Computed values

crystal, space group, method, result
tetragonal Mn₂YSi₂, "I4/mmm, #139", r2SCAN, unit-cell volume 158.0 Å³; number of formula units Z 2
BaIn2Se4, P4/nbm, r2SCAN+rVV10, unit-cell volume 434.6 Å³; number of formula units Z 2; volume per atom 31.04 Å³
tetragonal LiCaAs, "I4/mmm, #139", OFR2, unit-cell volume 255.0 Å³; number of formula units Z 4
W2MoMn3B4, Amm2, r2SCAN, unit-cell volume (Z = 2) 205.0 Å³
Na3Si17, Fd-3m, HSEsol, unit-cell volume 3134 Å³; number of atoms in the cell 160
CuAl2Se3Br, Cm, SevenNet-0 (machine-learned potential), unit-cell volume 352.7 Å³; number of atoms in the cell 14
rhombohedral Li₈SF₆, "R-3, #148", B3LYP+SOC, "unit-cell volume (hexagonal axes, Z = 3) 484.2 Å³; volume per atom 10.76 Å³"
rhombohedral HgCd₃S₂Te₂, "R3m, #160", r2SCAN, unit-cell volume (hexagonal axes) 723.8 Å³; number of formula units Z 3
Co3PdPt2, P4/mmm, r2SCAN, unit-cell volume (6 atoms) 79.80 Å³
monoclinic SnGe₇Se₈, "Cm, #8", optB88-vdW, unit-cell volume 837.8 Å³; number of formula units Z 2; volume per atom 26.18 Å³
tetragonal MnCsP, "P4/nmm, #129", MACE-MPA-0 (machine-learned potential), unit-cell volume 183.6 Å³; number of atoms in the cell 6
cubic NiMoNb₂, "Fm-3m, #225", PBEsol, unit-cell volume 244.5 Å³; number of atoms in the cell 16
tetragonal Pt₂NiRu, "P4/mmm, #123", LAK, unit-cell volume (4 atoms) 57.26 Å³
Co3NiGe4, Pm, r2SCAN, unit-cell volume 104.6 Å³; number of formula units Z 1; volume per atom 13.07 Å³
tetragonal Ga₂ZnSc₃, "P4/mmm, #123", PET-OMAD-S (machine-learned potential), unit-cell volume 108.3 Å³; number of formula units Z 1
La2NiZn, P21/m, r2SCAN, unit-cell volume (Z = 2) 203.2 Å³; volume per atom 25.40 Å³